| compound | method | remark | result |
|---|---|---|---|
| film of monoclinic TaSe3(10-1) on orthorhombic LaAsTe(100) | r²SCAN+rVV10 | this method failed a lab check: work of separation | interface separation energy 0.678 J m-2 |
| film of cubic SrF2(111) on β-BaB2O4(11-20) | r²SCAN+rVV10 | - | interface separation energy 0.622 J m-2; minimum distance across the interface d_min 2.39 Å; interface dipole Δ 0.417 eV |
| Imma Zn2SnO4(011) [spinel (111)] on P63/mmc MoTe2(0001), fit 2 | r²SCAN+rVV10 | - | interface separation energy 0.412 J m-2; minimum distance across the interface d_min 3.15 Å; interface dipole Δ 0.665 eV |
| film of hexagonal Pm(0001) on orthorhombic Ni2Ge(001) | r²SCAN+rVV10 | - | interface separation energy 3.60 J m-2; minimum distance across the interface d_min 2.53 Å; Φ(film) − Φ(substrate) -1.39 eV |